With r2SCAN with HSE06 band edges, we obtain for the point defect O_i in tricalcium tungstate [R-3] (remark: further charges may be stable) a zero-phonon transition energy for hole capture by the q = -2 defect of 2.97 eV, a relaxation energy for hole capture in charge state -2 of 1.17 eV, a mean phonon energy ħω for hole capture at q = -2 of 51 meV, a Huang–Rhys factor S (lower bound, hole capture, q = -2) of 23.1, a classical hole capture barrier (q = -2) of 0.69 eV and a luminescence band maximum for radiative capture of a hole by the defect with charge -2 of 1.80 eV. With r2SCAN with HSE06 band edges, we obtain for the point defect Vac_O in lithium niobite (LiNbO2) a zero-phonon transition energy for hole capture by the q = -1 defect of 1.65 eV, a relaxation energy for hole capture in charge state -1 of 0.31 eV, a mean phonon energy ħω for hole capture at q = -1 of 68 meV, a Huang–Rhys factor S (lower bound, hole capture, q = -1) of 4.6, a classical hole capture barrier (q = -1) of 1.44 eV and a luminescence band maximum for radiative capture of a hole by the defect with charge -1 of 1.34 eV. With r2SCAN+rVV10 with HSE06 band edges, we obtain for Cr on Cu's site in příbramite (CuSbSe2) [Pnma] a zero-phonon transition energy for hole capture by the q = 0 defect of 0.65 eV, a relaxation energy for hole capture in charge state 0 of 0.13 eV, a luminescence band maximum for radiative capture of a hole by the defect with charge 0 of 0.52 eV and a luminescence band width at 300 K for capture of a hole by the defect with charge 0 of 0.19 eV. With r2SCAN+rVV10 with HSE06 band edges, we obtain for the point defect Co_Cd in Ag2 Cd1 S1 Se3 Si1 [Cm] (remark: further charges may be stable) a zero-phonon transition energy for hole capture by the q = -1 defect of 1.13 eV, a relaxation energy for hole capture in charge state -1 of 0.12 eV, a luminescence band maximum for radiative capture of a hole by the defect with charge -1 of 1.01 eV and a luminescence band width at 300 K for capture of a hole by the defect with charge -1 of 0.19 eV. With r2SCAN with HSE06 band edges, we obtain for F vacancy in LiAuF4 [C2/c] (site 8f at 0.13 0.34 0.18) an E_ZPL (electron capture, initial charge +1) of 2.49 eV and a classical barrier for electron capture by multiphonon emission at a center of charge +1 of 0.21 eV. Calculations on a vanadium substitutional on magnesium in Ca4 Mg1 N6 Si2 [Fddd] with r2SCAN with HSE06 band edges yield a zero-phonon transition energy for hole capture by the q = 0 defect of 1.91 eV, a relaxation energy for hole capture in charge state 0 of 0.99 eV, a mean phonon energy ħω for hole capture at q = 0 of 59 meV, a Huang–Rhys factor S (lower bound, hole capture, q = 0) of 16.7, a classical hole capture barrier (q = 0) of 0.21 eV and a luminescence band maximum for radiative capture of a hole by the defect with charge 0 of 0.92 eV. With DFT-HSE06, we obtain for the point defect Cr_Ga in beta-GaAlO3 an E_ZPL (electron capture, initial charge +1) of 2.75 eV, a structural relaxation energy after a defect of charge +1 captures an electron of 1.54 eV, a mean phonon energy ħω for electron capture at q = +1 of 94 meV, a lower limit on the Huang–Rhys factor for electron capture by a center of charge +1 of 16.3, a classical barrier for electron capture by multiphonon emission at a center of charge +1 of 0.24 eV and an emission peak energy for radiative electron capture in charge state +1 of 1.21 eV. Calculations on the point defect Vac_O in lithium tantalate [Pnma] (on the 4c site with fractional coordinates (0.39, 0.25, 0.69)) with r2SCAN with HSE06 band edges (remark: further charges may be stable) yield a zero-phonon transition energy for hole capture by the q = +1 defect of 3.77 eV, a relaxation energy for hole capture in charge state +1 of 0.88 eV, a mean phonon energy ħω for hole capture at q = +1 of 72 meV, a Huang–Rhys factor S (lower bound, hole capture, q = +1) of 12.1, a classical hole capture barrier (q = +1) of 2.37 eV and a luminescence band maximum for radiative capture of a hole by the defect with charge +1 of 2.89 eV.